indium(II) sulfide (P-6m2, hexagonal) by G₀W₀@r2SCAN -> computed E_g^G₀W₀ 1.76 eV; vs measured: InS (orthorhombic, Pnnm): band gap = 1.9 eV
Sr4Hf3O10 (I4/mmm) by G₀W₀@r2SCAN -> computed E_g^G₀W₀ 6.01 eV